Task: estimate the GGA-PBEsol result for SrCaMn2O5 (Pmmm).
Answer: cell volume V 106.0 Å³ and number of formula units Z 1

Task: estimate the r²SCAN0 result for CuSe3Br (Pmna).
Answer: cell volume V (20 atoms) 520.4 Å³ and volume per atom 26.02 Å³

Q: What does rVV10 give for In5N4 (R-3m)?
A: The cell volume (hexagonal axes) is 405.4 Å³, the number of formula units Z is 3 and the volume per atom is 15.02 Å³.

Task: estimate the GGA-PBEsol result for AuSn2 (C2/c).
Answer: volume of the unit cell 278.4 Å³ and number of atoms in the cell 12

Task: estimate the HSE06 hybrid DFT result for ScYPtGa (Amm2).
Answer: unit-cell volume 169.0 Å³, number of atoms in the cell 8 and volume per atom 21.13 Å³

Q: What does r²SCAN+SOC give for TaNb3 (Cmcm)?
A: The cell volume (16 atoms) is 288.2 Å³.

Task: estimate the GAM result for Rb2HfCl4Br2 (I4/mmm).
Answer: cell volume 583.4 Å³, number of atoms in the cell 18 and volume per atom 32.41 Å³

Q: What does r2SCAN meta-GGA give for Pd9AgBi2 (P4/mmm)?
A: The conventional cell volume (Z = 1) is 199.4 Å³.

Task: estimate the HSE06 hybrid DFT result for La3Hg2Sn4 (C2/m).
Answer: volume of the conventional unit cell 526.6 Å³ and number of atoms in the cell 18

Q: What does r2SCAN meta-GGA give for Na2SnOsO6 (P-1)?
A: The unit-cell volume (20 atoms) is 254.2 Å³ and the volume per atom is 12.71 Å³.

Task: estimate the PET-OMAD-S (machine-learned potential) result for TaMo (P4/nmm).
Answer: unit cell volume 65.60 Å³ and number of atoms in the cell 4

Task: estimate the r²SCAN+rVV10 result for Hf2ZrRu3Co3Al3 (Imm2).
Answer: cell volume (24 atoms) 341.9 Å³ and volume per atom 14.25 Å³